Computed values

r2SCAN with HSE06 band edges predicts that a H interstitial defect (Hᵢ) in indium niobate (C2/m) (growth conditions most conducive to defect formation) (remark: further charges may be stable) has a defect formation energy of the +1 charge state for E_F at the valence band edge of -2.42 eV, a defect formation energy of the 0 charge state for E_F at the valence band edge of 1.66 eV and a defect formation energy of the -1 charge state for E_F at the valence band edge of 5.92 eV.
r2SCAN with HSE06 band edges predicts that S on Cd's site in zinc-blende CdS (F-43m) (in the growth that favours it most) (remark: further charges may be stable) has a defect formation energy of the +2 charge state for E_F at the valence band edge of 1.10 eV, a defect formation energy of the +1 charge state for E_F at the valence band edge of 1.34 eV and a defect formation energy of the 0 charge state for E_F at the valence band edge of 2.17 eV.
r2SCAN with HSE06 band edges predicts that a H interstitial defect (Hᵢ) in KSc₂F₇ (Cmmm) (growth conditions most conducive to defect formation) has a defect formation energy of the +1 charge state for E_F at the valence band edge of -3.61 eV, a defect formation energy of the 0 charge state for E_F at the valence band edge of 3.15 eV and a defect formation energy of the -1 charge state for E_F at the valence band edge of 8.14 eV.
r2SCAN+rVV10 with HSE06 band edges predicts that a P substitutional on S (P_S) in InGeS₃ (P3̄1m) (growth conditions most conducive to defect formation) has a defect formation energy of the +1 charge state for E_F at the valence band edge of 1.04 eV, a defect formation energy of the 0 charge state for E_F at the valence band edge of 1.61 eV and a defect formation energy of the -1 charge state for E_F at the valence band edge of 2.44 eV.
r2SCAN with HSE06 band edges predicts that a H interstitial defect (Hᵢ) in Ag₂VO₂(AsO₄) (P1̄) (growth conditions most conducive to defect formation) has a defect formation energy of the +1 charge state for E_F at the valence band edge of -1.01 eV, a defect formation energy of the 0 charge state for E_F at the valence band edge of 1.08 eV and a defect formation energy of the -1 charge state for E_F at the valence band edge of 4.27 eV.
r2SCAN with HSE06 band edges gives a S substitutional on O (S_O) in cesium hydroxide (Pnma) (growth conditions most conducive to defect formation) (remark: further charges may be stable) a defect formation energy of the +2 charge state for E_F at the valence band edge of -1.98 eV, a defect formation energy of the +1 charge state for E_F at the valence band edge of -0.53 eV and a defect formation energy of the 0 charge state for E_F at the valence band edge of 0.87 eV.
r2SCAN with HSE06 band edges predicts that a Zn-site vacancy (V_Zn) in AgZnPS₄ (Pna2₁) (growth conditions most conducive to defect formation) (remark: further charges may be stable) has a defect formation energy of the 0 charge state for E_F at the valence band edge of 1.14 eV, a defect formation energy of the -1 charge state for E_F at the valence band edge of 2.21 eV and a defect formation energy of the -2 charge state for E_F at the valence band edge of 3.32 eV.
r2SCAN with HSE06 band edges predicts that a Zr substitutional on Y (Zr_Y) in SrYF₅ (C2/c) (growth conditions most conducive to defect formation) has a defect formation energy of the +1 charge state for E_F at the valence band edge of -6.78 eV, a defect formation energy of the 0 charge state for E_F at the valence band edge of 0.30 eV and a defect formation energy of the -1 charge state for E_F at the valence band edge of 9.37 eV.